We ran r2SCAN on AgZr3S6 [R-3] and found that its E_f is -1.57 eV atom⁻¹.
When 2H-SiC [P63mc] (+2.4% uniaxial strain along [1-100], other dimensions held) is calculated with r2SCAN, the E_strain is 9.524 meV atom⁻¹ and the uniaxial normal stress (compression negative) is 12.22 GPa.
We ran r2SCAN on TiNi15Si4 [P4/mmm] and found that its imaginary part of the interband dielectric function at 0.5 eV is 30, its imaginary part of the interband dielectric function at 0.75 eV is 52, its imaginary part of the interband dielectric function at 1 eV is 53, its imaginary part of the interband dielectric function at 1.25 eV is 63, its imaginary part of the interband dielectric function at 1.5 eV is 57 and its imaginary part of the interband dielectric function at 2 eV is 32.
When TlPuCl5 [C2/c, No. 15] is calculated with r2SCAN+U, the shortest Pu–Cl bond length is 2.54 Å and the shortest Tl–Cl bond length is 3.21 Å.
We ran r2SCAN + SOC on conduction-band electrons in ZnO [R3m, No. 160] and found that its peak τ-scaled power factor σS²/τ at 300 K is 1.7 ×10¹⁰ W/(m K² s), its peak τ-scaled power factor σS²/τ at 600 K is 4.8 ×10¹⁰ W/(m K² s) and its peak τ-scaled power factor σS²/τ at 900 K is 8.8 ×10¹⁰ W/(m K² s).
We ran r2SCAN+rVV10 on NaTlTcCl6 [P-31c, No. 163] and found that its average Bader volume of Na is 9.2 Å^3, its average Bader volume of Tl is 31.8 Å^3, its average Bader volume of Tc is 12.4 Å^3 and its average Bader volume of Cl is 32.5 Å^3.
We ran r2SCAN+rVV10 shifted to the HSE06 gap on K2EuMgSb2 [Pmc21, No. 26] and found that its RI (long-wavelength limit) is 2.84, its ε∞ is 8.08, its refractive index at 589 nm is 2.78, its Δn (long-wavelength limit) is 0.269, its birefringence at 589 nm is 0.163 and its direct absorption onset at α = 1 μm⁻¹ is 1.02 eV.
We ran r2SCAN on Mg4Rh4PbSi3 [I4mm, No. 107] and found that its ρ is 6.393 g/cm3, its mean nearest-neighbour distance is 2.578 Å, its lattice parameter along the a axis is 5.758 Å, its lattice parameter c is 12.54 Å and its average distance from the Mg site to its first coordination shell is 2.884 Å.